Simulation summary

r2SCAN meta-GGA run on half-Heusler ErPtBi finished: stiffness matrix element C11 = 163 GPa, stiffness matrix element C12 = 71.3 GPa, stiffness matrix element C44 = 48.7 GPa
r2SCAN+D3(BJ)-ATM run on Ruddlesden-Popper Ba2SnO4, Rb dopant on a Ba site (Rb_Ba), 1 in 10 finished: cell spin magnetic moment = 1 μB, largest single-site spin moment (m_max) = 0.118 μB
r2SCAN+rVV10 run on orthorhombic PtGe2(110)/rhombohedral LiCoO2(10-14) stack finished: shortest film–substrate distance = 1.91 Å, interface dipole barrier = 0.210 eV
r2SCAN meta-GGA run on monoclinic Fr4Rb3F8 (C2/m, No. 12) finished: magnetization = 0.028 T, P(EF) = -86 %
r2SCAN meta-GGA run on triclinic Lu3NbO7 (P-1, No. 2) finished: Frohlich constant for electrons = 5.08, stabilisation energy of the electron polaron = 348 meV, dimensionless Fröhlich hole–phonon coupling constant = 4.30, binding energy of the hole polaron = 291 meV, mean energy of the longitudinal polar phonons = 63 meV
r2SCAN meta-GGA run on orthorhombic RbSr2CdF8 (Pmmm, No. 47) finished: convex hull distance ΔE_hull = 70 meV per atom, E_coh per atom = 4.22 eV/atom, D_calc = 4.39 g cm⁻³
r2SCAN with HSE06 band edges run on tetragonal ordered CuIn0.5Al0.5Se2 (I-4, No. 82), Cu vacancy (V_Cu), site 2c at 0 0.5 0.25, in the growth that favours it most finished: defect formation energy E^f for a mid-gap Fermi level = -0.13 eV
r2SCAN+rVV10 run on monoclinic (NO2)BF4 (P2_1/c, No. 14) finished: formation energy per atom = -1.89 eV/atom
r2SCAN meta-GGA run on rhombohedral YAg3Se3 (R-3, No. 148) finished: pressure derivative of the band gap = 0.6 meV/GPa, calculated ∂Eg/∂(ln V) = -0.03 eV, calculated volume deformation potential of the minimum direct band gap = -0.03 eV, bulk modulus = 46.5 GPa
G0W0@r2SCAN run on AlCrO3 (R-3), start: r²SCAN finished: fundamental gap from single-shot GW on top of r²SCAN = 4.83 eV, minimum spin-conserving direct band gap (r2SCAN+G0W0) = 4.88 eV, CBM exchange splitting ΔEex (G₀W₀/r²SCAN) = 0.00 eV, energy separation between the spin-up and spin-down valence band maxima in single-shot GW starting from r2SCAN = 0.00 eV
r2SCAN+rVV10 run on monoclinic RhVTe4 (Cm, No. 8) finished: Bader volume averaged over Rh sites = 17.4 Å³, Bader volume averaged over V sites = 11.0 Å³, Bader volume averaged over Te sites = 30.6 Å³
r2SCAN+rVV10 run on monoclinic Cs2YGaCl6 (P2_1/c, No. 14) finished: convex hull distance ΔE_hull = 62 meV per atom, E_coh per atom = 3.91 eV/atom, D_calc = 3.25 g cm⁻³
r2SCAN+rVV10 and r2SCAN run on AgCu3In4Te8 (P1) (remark: signs depend on the cell's orientation) finished: piezoelectric strain tensor component d11 = 0.0 pC/N, piezoelectric strain tensor component d12 = 0.4 pC/N, piezoelectric strain tensor component d13 = -0.4 pC/N, piezoelectric strain tensor component d14 = -0.6 pC/N, piezoelectric strain tensor component d15 = 0.0 pC/N, piezoelectric strain tensor component d16 = 0.1 pC/N
r2SCAN meta-GGA run on monoclinic NiSbTe (P2_1/c, No. 14) finished: Ni 3d orbital occupancy per atom = 8.9, nickel 3d band centre (filled states only, Fermi level at zero) = -2.44 eV, Sb 5s orbital occupancy per atom = 1.8, antimony 5s band centre (filled states only, Fermi level at zero) = -9.51 eV, Sb 5p orbital occupancy per atom = 3.2, antimony 5p band centre (filled states only, Fermi level at zero) = -3.63 eV
r2SCAN meta-GGA run on cubic W3Cr (Fm-3m, No. 225) finished: absolute value of the spin moment μS at the Cr site (SOC included) = 0.43 μB, net μ_spin (SOC) = 0.20 μB per formula unit
r2SCAN shifted to the HSE06 gap run on orthorhombic Na3WO4F (Pnma, No. 62) finished: direct optical absorption onset E_onset at 1 μm⁻¹ = 7.02 eV, calculated absorption onset relative to the band gap = 0.66 eV, direct optical absorption onset E_onset at 10 μm⁻¹ = 7.06 eV, direct-transition absorption coefficient α(589 nm) = 0.00 per μm, ideal solar cell efficiency η (thickness L = 0.5 μm, direct absorption) = 0.0 %